Calculated properties

r2SCAN+rVV10 predicts that C35H38O5 (space group P1, no. 1) has a mean atoms-in-molecules (AIM) charge on C of 0.06 e, a mean atoms-in-molecules (AIM) charge on H of 0.10 e and a mean atoms-in-molecules (AIM) charge on O of -1.18 e.
DFT (r2SCAN) gives CPdTi2 (space group R3m, no. 160) a mean atoms-in-molecules (AIM) charge on Ti of 1.53 e, a mean atoms-in-molecules (AIM) charge on Pd of -1.02 e and a mean atoms-in-molecules (AIM) charge on C of -2.04 e.
DFT (r2SCAN) predicts that CeHf3O8 (space group P-1, no. 2) has a mean atoms-in-molecules (AIM) charge on Ce of 2.41 e, a mean atoms-in-molecules (AIM) charge on Hf of 2.73 e and a mean atoms-in-molecules (AIM) charge on O of -1.33 e.
DFT (r2SCAN) predicts that Ti2VIr (space group P42/mmc) has a mean atoms-in-molecules (AIM) charge on Ti of 1.06 e, a mean atoms-in-molecules (AIM) charge on V of 0.63 e and a mean atoms-in-molecules (AIM) charge on Ir of -2.74 e.
DFT (r2SCAN) predicts that AlSnV4 (space group P4/mmm, no. 123) has a mean atoms-in-molecules (AIM) charge on V of 0.19 e, a mean atoms-in-molecules (AIM) charge on Al of -0.03 e and a mean atoms-in-molecules (AIM) charge on Sn of -0.74 e.
r2SCAN+rVV10 predicts that Cl6NaTcTl (space group P-31c, no. 163) has a mean atoms-in-molecules (AIM) charge on Na of 0.88 e, a mean atoms-in-molecules (AIM) charge on Tl of 0.80 e, a mean atoms-in-molecules (AIM) charge on Tc of 1.73 e and a mean atoms-in-molecules (AIM) charge on Cl of -0.57 e.
DFT (r2SCAN) gives EuIn4 (space group C2/m, no. 12) a mean atoms-in-molecules (AIM) charge on Eu of 1.25 e and a mean atoms-in-molecules (AIM) charge on In of -0.31 e.
r2SCAN+rVV10 predicts that Cl7CsGe2Rb2 (space group C2/m, no. 12) has a mean atoms-in-molecules (AIM) charge on Cs of 0.89 e, a mean atoms-in-molecules (AIM) charge on Rb of 0.88 e, a mean atoms-in-molecules (AIM) charge on Ge of 1.16 e and a mean atoms-in-molecules (AIM) charge on Cl of -0.71 e.
DFT (r2SCAN) gives Ga3Mg4 (space group P-3, no. 147) a mean atoms-in-molecules (AIM) charge on Mg of 1.47 e and a mean atoms-in-molecules (AIM) charge on Ga of -1.96 e.
r2SCAN+U+rVV10 gives Mn3IBr7 (space group Cm) a mean atoms-in-molecules (AIM) charge on Mn of 1.37 e, a mean atoms-in-molecules (AIM) charge on I of -0.40 e and a mean atoms-in-molecules (AIM) charge on Br of -0.53 e.
DFT (r2SCAN) predicts that CoIrSe6 (space group P-1, no. 2) has a mean atoms-in-molecules (AIM) charge on Co of 0.53 e, a mean atoms-in-molecules (AIM) charge on Ir of 0.22 e and a mean atoms-in-molecules (AIM) charge on Se of -0.12 e.
DFT (r2SCAN) gives CuZnAl (space group Pnma) a mean atoms-in-molecules (AIM) charge on Cu of -1.07 e, a mean atoms-in-molecules (AIM) charge on Zn of -0.26 e and a mean atoms-in-molecules (AIM) charge on Al of 1.33 e.
DFT (r2SCAN) gives Al3AuLa2Pt4 (space group P-4m2, no. 115) a mean atoms-in-molecules (AIM) charge on La of 1.65 e, a mean atoms-in-molecules (AIM) charge on Pt of -1.93 e, a mean atoms-in-molecules (AIM) charge on Au of -0.78 e and a mean atoms-in-molecules (AIM) charge on Al of 1.74 e.
DFT (r2SCAN) predicts that Hf4SSe5 (space group C2/m, no. 12) has a mean atoms-in-molecules (AIM) charge on Hf of 1.87 e, a mean atoms-in-molecules (AIM) charge on Se of -1.11 e and a mean atoms-in-molecules (AIM) charge on S of -1.94 e.
r2SCAN+rVV10 predicts that HoTe3 (space group Cmcm, no. 63) has a mean atoms-in-molecules (AIM) charge on Ho of 1.74 e and a mean atoms-in-molecules (AIM) charge on Te of -0.58 e.
r2SCAN+rVV10 gives C7H12O2 (space group P21) a mean atoms-in-molecules (AIM) charge on C of 0.29 e, a mean atoms-in-molecules (AIM) charge on H of 0.03 e and a mean atoms-in-molecules (AIM) charge on O of -1.20 e.
DFT (r2SCAN) predicts that AlCaInLa (space group F-43m, no. 216) has a mean atoms-in-molecules (AIM) charge on Ca of 1.31 e, a mean atoms-in-molecules (AIM) charge on La of 1.16 e, a mean atoms-in-molecules (AIM) charge on In of -1.26 e and a mean atoms-in-molecules (AIM) charge on Al of -1.21 e.
DFT (r2SCAN) gives TiNiAg (space group I4mm) a mean atoms-in-molecules (AIM) charge on Ti of 1.43 e, a mean atoms-in-molecules (AIM) charge on Ni of -0.76 e and a mean atoms-in-molecules (AIM) charge on Ag of -0.66 e.
DFT (r2SCAN) gives Ga3Al11 (space group Immm) a mean atoms-in-molecules (AIM) charge on Ga of -0.51 e and a mean atoms-in-molecules (AIM) charge on Al of 0.14 e.
DFT (r2SCAN) gives Hf2PdSi2 (space group Immm, no. 71) a mean atoms-in-molecules (AIM) charge on Hf of 1.51 e, a mean atoms-in-molecules (AIM) charge on Pd of -1.25 e and a mean atoms-in-molecules (AIM) charge on Si of -0.89 e.
DFT (r2SCAN) gives F5LiSn2 (space group Cc, no. 9) a mean atoms-in-molecules (AIM) charge on Li of 0.92 e, a mean atoms-in-molecules (AIM) charge on Sn of 1.59 e and a mean atoms-in-molecules (AIM) charge on F of -0.82 e.
DFT (r2SCAN) predicts that AuCu2Pt (space group P4/mmm, no. 123) has a mean atoms-in-molecules (AIM) charge on Pt of -0.45 e, a mean atoms-in-molecules (AIM) charge on Cu of 0.38 e and a mean atoms-in-molecules (AIM) charge on Au of -0.31 e.
DFT (r2SCAN) predicts that MnPd9Ga2 (space group P4/mmm) has a mean atoms-in-molecules (AIM) charge on Mn of 0.97 e, a mean atoms-in-molecules (AIM) charge on Pd of -0.26 e and a mean atoms-in-molecules (AIM) charge on Ga of 0.69 e.
DFT (r2SCAN) gives AgBRh2 (space group R-3m, no. 166) a mean atoms-in-molecules (AIM) charge on Rh of -0.15 e, a mean atoms-in-molecules (AIM) charge on Ag of 0.04 e and a mean atoms-in-molecules (AIM) charge on B of 0.26 e.
r2SCAN+U predicts that F6FeSi (space group P-1, no. 2) has a mean atoms-in-molecules (AIM) charge on Fe of 1.67 e, a mean atoms-in-molecules (AIM) charge on Si of 3.42 e and a mean atoms-in-molecules (AIM) charge on F of -0.85 e.
r2SCAN+rVV10 predicts that BaSr3Pd (space group Pc) has a mean atoms-in-molecules (AIM) charge on Ba of 0.52 e, a mean atoms-in-molecules (AIM) charge on Sr of 0.58 e and a mean atoms-in-molecules (AIM) charge on Pd of -2.25 e.
r2SCAN+rVV10 predicts that CuSb2Y6 (space group P-62m, no. 189) has a mean atoms-in-molecules (AIM) charge on Y of 1.20 e, a mean atoms-in-molecules (AIM) charge on Cu of -2.73 e and a mean atoms-in-molecules (AIM) charge on Sb of -2.23 e.
DFT (r2SCAN) predicts that Ir2Mg5Rh (space group Pbam, no. 55) has a mean atoms-in-molecules (AIM) charge on Mg of 1.56 e, a mean atoms-in-molecules (AIM) charge on Rh of -2.10 e and a mean atoms-in-molecules (AIM) charge on Ir of -2.84 e.
DFT (r2SCAN) predicts that BaLaMg2Ru (space group P4/mmm) has a mean atoms-in-molecules (AIM) charge on Ba of 0.92 e, a mean atoms-in-molecules (AIM) charge on La of 0.83 e, a mean atoms-in-molecules (AIM) charge on Mg of 0.90 e and a mean atoms-in-molecules (AIM) charge on Ru of -3.55 e.
r2SCAN+rVV10 predicts that KCaCuCl4 (space group P21/m) has a mean atoms-in-molecules (AIM) charge on K of 0.87 e, a mean atoms-in-molecules (AIM) charge on Ca of 1.60 e, a mean atoms-in-molecules (AIM) charge on Cu of 0.59 e and a mean atoms-in-molecules (AIM) charge on Cl of -0.77 e.
r2SCAN+rVV10 predicts that Br7Cd2Cs3 (space group I4/mmm, no. 139) has a mean atoms-in-molecules (AIM) charge on Cs of 0.86 e, a mean atoms-in-molecules (AIM) charge on Cd of 1.09 e and a mean atoms-in-molecules (AIM) charge on Br of -0.68 e.
DFT (r2SCAN) gives Ca2Co6P5 (space group I4/mmm, no. 139) a mean atoms-in-molecules (AIM) charge on Ca of 1.37 e, a mean atoms-in-molecules (AIM) charge on Co of 0.10 e and a mean atoms-in-molecules (AIM) charge on P of -0.67 e.